DFT results

Calculations on Fe5Co3 (#123) with r²SCAN yield an energy above the hull (EAH) of 2 meV/atom, a cohesive energy (E_coh) of 4.87 eV/atom, an electronic DOS g(EF) of 0.35 per eV per atom, an unrenormalised electronic heat capacity coefficient of 6.56 mJ/(mol K²) and a calculated density of 8.25 g/cm³.

With r²SCAN, we obtain for Sc6Fe2Sn (#71) an energy above the hull (EAH) of 51 meV/atom, a cohesive energy (E_coh) of 4.31 eV/atom, an electronic DOS g(EF) of 0.73 per eV per atom, an unrenormalised electronic heat capacity coefficient of 15.48 mJ/(mol K²), a calculated density of 4.40 g/cm³ and a formation enthalpy with spin-orbit coupling of -0.230 eV/atom.

With r²SCAN, we obtain for SrAg3Rh4O12 (#204) an energy above the hull (EAH) of 19 meV/atom, a cohesive energy (E_coh) of 4.26 eV/atom, an electronic DOS g(EF) of 0.34 per eV per atom, an unrenormalised electronic heat capacity coefficient of 15.8 mJ/(mol K²) and a calculated density of 7.67 g/cm³.

Calculations on Ce2TaMoN6 (#14) with r²SCAN yield an energy above the hull (EAH) of 24 meV/atom, a cohesive energy (E_coh) of 6.33 eV/atom, an electronic DOS g(EF) of 0.40 per eV per atom, an unrenormalised electronic heat capacity coefficient of 9.4 mJ/(mol K²), a calculated density of 8.61 g/cm³ and a formation enthalpy with spin-orbit coupling of -1.307 eV/atom.

With r²SCAN, we obtain for Y2RuAuAl4 (#38) an energy above the hull (EAH) of 83 meV/atom, a cohesive energy (E_coh) of 4.73 eV/atom, an electronic DOS g(EF) of 0.54 per eV per atom, an unrenormalised electronic heat capacity coefficient of 10.16 mJ/(mol K²), a calculated density of 6.27 g/cm³ and a formation enthalpy with spin-orbit coupling of -0.707 eV/atom.

With r2SCAN+rVV10, we obtain for CsCeCoSe3 (#63) an energy above the hull (EAH) of 0.0 meV/atom, a cohesive energy (E_coh) of 4.49 eV/atom, an electronic DOS g(EF) of 0.41 per eV per atom, an unrenormalised electronic heat capacity coefficient of 5.82 mJ/(mol K²) and a calculated density of 5.17 g/cm³.

With r²SCAN, we obtain for HfTaSn (#129) an energy above the hull (EAH) of 35 meV/atom, a cohesive energy (E_coh) of 6.12 eV/atom, an electronic DOS g(EF) of 0.41 per eV per atom, an unrenormalised electronic heat capacity coefficient of 2.85 mJ/(mol K²), a calculated density of 12.77 g/cm³ and a formation enthalpy with spin-orbit coupling of -0.267 eV/atom.

Calculations on Sr2Ni4AlGe3 (P-4m2) with r²SCAN yield an energy above the hull (EAH) of 91 meV/atom, a cohesive energy (E_coh) of 4.21 eV/atom, an electronic DOS g(EF) of 0.65 per eV per atom, an unrenormalised electronic heat capacity coefficient of 15.4 mJ/(mol K²) and a calculated density of 6.29 g/cm³.